Computed values

Formula; Symmetry; Method; Remark; Result
MoW₃Se₄S₄; Pm, #6; PET-OMat-S+D3(BJ) (machine-learned potential); -; "unit cell volume 225.3 Å³; number of atoms in the cell 12"
Cu₂LiKTe₂; C2/m, #12; r2SCAN meta-GGA; -; "cell volume V 586.3 Å³; number of formula units Z 4"
AlY₃Sb₄; Amm2, #38; r2SCAN+rVV10; -; volume of the conventional unit cell (32 atoms) 966.7 Å³
Pd₄PtTa₂; C2/m, #12; r2SCAN meta-GGA; -; "volume of the unit cell 216.8 Å³; number of formula units Z 2"
FeCoRuSi; F-43m; r2SCAN+rVV10; -; "unit cell volume 189.1 Å³; number of formula units Z 4"
CuAsSe; P2₁/m, #11; r2SCAN meta-GGA; -; "cell volume (Z = 2) 108.3 Å³; volume per atom 18.06 Å³"
SnMn₂Ge; Imm2, #44; r2SCAN meta-GGA; -; "cell volume V 435.6 Å³; number of formula units Z 6; volume per atom 18.15 Å³"
MnLaKO₃; C2/m, #12; PBE+U; -; "conventional cell volume 402.5 Å³; number of formula units Z 4"
RuNiW; Pmn2₁, #31; r2SCAN meta-GGA; -; conventional cell volume (Z = 4) 159.1 Å³
Sn₃Zr₅P; P6₃/mcm, #193; r2SCAN meta-GGA; -; unit cell volume (18 atoms) 381.2 Å³
Mg₂YCa₂LiS₆; C2/m, #12; r2SCAN+rVV10; -; unit-cell volume (24 atoms) 479.8 Å³
Hf2N2O; P2/c; SevenNet-l3i5+D3(BJ) (machine-learned potential); -; unit cell volume (Z = 4) 248.1 Å³
VTiCa₂O₆; P4/mmm, #123; PET-OMat-S (machine-learned potential); -; volume of the conventional unit cell (10 atoms) 115.8 Å³
MoW₂ZrC₄; C2/m, #12; r2SCAN meta-GGA; -; "unit cell volume (16 atoms) 176.3 Å³; volume per atom 11.02 Å³"
Pd₆Y₂P; Fm-3m, #225; r2SCAN meta-GGA; -; "conventional cell volume 630.4 Å³; number of atoms in the cell 36"
Bi₄Sn₃Ba₃; P2/m, #10; r2SCAN meta-GGA; -; "volume of the conventional unit cell 3084 Å³; number of formula units Z 8"
melilite-type Y₂Be₂SiO₇; -; r2SCAN+D3(BJ); -; volume of the conventional unit cell (Z = 2) 249.9 Å³
Cd₂PbS₃; Cmmm, #65; GGA-PBEsol; -; "volume of the unit cell 290.7 Å³; number of atoms in the cell 12"
ordered In₀.₇₅Al₀.₂₅As; Amm2, #38; GGA-PBE; -; "unit cell volume 447.2 Å³; number of atoms in the cell 16"
Th2ZrO6; P-3m1; r2SCAN meta-GGA; -; volume of the unit cell (Z = 1) 121.1 Å³
willemite-II Si3N4; I-43d; PET-MAD-S 1.6 (machine-learned potential); -; "unit cell volume 267.7 Å³; number of atoms in the cell 28; volume per atom 9.561 Å³"
PdNi₂Ta; P4/nmm, #129; r2SCAN meta-GGA; -; "unit-cell volume 105.0 Å³; number of atoms in the cell 8; volume per atom 13.12 Å³"
scandium monogermanide (ScGe); Cmcm, #63; GGA-PBE; -; "unit cell volume 154.2 Å³; number of atoms in the cell 8"
Cd4MnSe2Te3; Imm2; r2SCAN0; not the ground state; unit cell volume (20 atoms) 635.0 Å³